Formula	Space group	Case	Theory	Remark	Result
trigonal Mg₃Au₂Zn (101̄0) surface	P3̄m1	-	r2SCAN	-	vacuum work function 3.84 eV
orthorhombic Bi₂O₂(BO₃)	Cmc2₁	-	r2SCAN	metallic, and in good metals electrons carry most of the heat	B/G 1.86; vl 4.18 km s⁻¹; transverse acoustic velocity 2.34 km s⁻¹; average acoustic velocity 2.60 km s⁻¹; Debye temperature 331 K; theoretical minimum κL 0.90 W/(m·K)
cubic In₅GaCl₈	F4̄3m	-	HSE06	-	theoretical minimum direct band gap 3.75 eV; theoretical Eg (with SOC) 3.58 eV
tetragonal LuOs₂Si₂	I4/mmm	-	r2SCAN	-	V/N 16.3 Å³/atom
orthorhombic EuLuCuS₃	Cmcm	-	r2SCAN	-	depth of the other spin channel's band edge below the valence band maximum 1.31 eV; spin splitting between the conduction band edges 0.01 eV
orthorhombic SrMg₂CrN₄	Pmn2₁	-	r2SCAN	-	size of the Mg NMR quadrupolar coupling CQ 5.51 MHz; highest ν_NQR(Mg) 1.60 MHz; electric field gradient Vzz at Cr -2.90 ×10²¹ V/m²; (Vxx − Vyy)/Vzz at the Cr site 0.03; size of the Cr NMR quadrupolar coupling CQ 10.5 MHz; highest ν_NQR(Cr) 5.26 MHz
tetragonal Mo₄Ga₂₀Te	I4/m	-	r2SCAN	-	V/N 17.8 Å³/atom
Nb2MnSi3	P63/mmc	-	r2SCAN	-	reflectance at a wavelength of 450 nm 57 %; reflectance at a wavelength of 550 nm 51 %; reflectance at a wavelength of 633 nm 52 %; reflectance at a wavelength of 650 nm 53 %
Cd5HgSe6	R3	-	HSE06	-	theoretical widest gap in the density of states around EF 1.236 eV; theoretical occupied-unoccupied gap 1.236 eV
orthorhombic GaAl₄P₅	Imm2	-	r2SCAN	-	average on-site IFC (Ga) 166 N/m; average on-site IFC (Al) 181 N/m; average on-site IFC (P) 200 N/m
LaCo4Al3	R-3m	-	LDA	-	D(E) averaged from about 0.2 eV below to about 0.2 eV above EF 0.625 states/eV per atom
orthorhombic ZrNiCu	Cmcm	-	r2SCAN	-	electric field gradient Vzz at Zr -3.05 ×10²¹ V/m²; (Vxx − Vyy)/Vzz at the Zr site 0.63; size of the Zr NMR quadrupolar coupling CQ 13.0 MHz; highest ν_NQR(Zr) 3.66 MHz; electric field gradient Vzz at Ni 2.61 ×10²¹ V/m²; (Vxx − Vyy)/Vzz at the Ni site 0.60
tetragonal Y₂IrIn₈	P4/mmm	-	r2SCAN	-	ωp 4.77 eV; √⟨v_F²⟩ 7.64 ×10⁵ m/s; product of resistivity and mean free path 17.4 ×10⁻¹⁶ Ω m²; minimum plasma energy ħω_p 3.52 eV; maximum plasma energy ħω_p 5.29 eV; electrical resistivity times electron mean free path (ρ·λ) for transport along the best axis 14.5 ×10⁻¹⁶ Ω m²
orthorhombic CdBeS₂	Pna2₁	vacant Cd site	r²SCAN with HSE06 band edges	further charges may be stable	emission FWHM at room temperature for electron capture in charge state -1 0.40 eV
tetragonal Mg₂AgIn	P4/mmm	-	r2SCAN	-	B0 54 GPa
alpha-Mg₂V₂O₇	-	-	r2SCAN	without LO-TO splitting	maximum zone-center phonon frequency (no LO-TO splitting) 999 cm^-1